First-principles data

Crystal	Space group	Functional	Result
alpha-PbO2-type GeO2	-	PBEsol	unit-cell volume (Z = 4) 111.5 Å³; volume per atom 9.290 Å³
DyTl3	P4/mmm	r2SCAN	unit-cell volume 111.0 Å³; number of atoms in the cell 4
witherite (BaCO3)	Pnma	rVV10	unit-cell volume 306.8 Å³; number of atoms in the cell 20
MoRu2	P-6m2	vdW-DF3-opt2	unit-cell volume 85.09 Å³; number of formula units Z 2
YBiIrO5	P-1	r²SCAN+rVV10	unit-cell volume 420.8 Å³; number of atoms in the cell 32
Ca3Sr3As4P2	P-62m	LDA	unit-cell volume 314.0 Å³; number of formula units Z 1
MgPtH	P4/mmm	r2SCAN	unit-cell volume 34.77 Å³; number of atoms in the cell 3
NaYO2	P63/mmc	r2SCAN	unit-cell volume (8 atoms) 112.1 Å³
Tl2HgSe4	Cmc21	r²SCAN+rVV10	unit-cell volume 824.0 Å³; number of formula units Z 4
Ru3Os6Ga3Al3GeSi8	P-1	PBEsol	unit-cell volume 680.2 Å³; number of formula units Z 2
Nb3Ir	Pm-3n	SCAN	unit-cell volume (Z = 2) 134.1 Å³
pyrochlore-type La2Zr2O7	-	PBEsol	unit-cell volume 1236 Å³; number of atoms in the cell 88; volume per atom 14.04 Å³
Sr2Cu2Si	C2/c	r2SCAN	unit-cell volume (Z = 4) 455.2 Å³
SnCoPF	P4/mmm	CHGNet 0.3.0 (machine-learned potential)	unit-cell volume 68.29 Å³; number of atoms in the cell 4
Ag2ZnGeSe3Te	Amm2	PBEsol	unit-cell volume 817.5 Å³; number of atoms in the cell 32
Y8Ag2Ga	C2/m	r2SCAN	unit-cell volume 615.3 Å³; number of atoms in the cell 22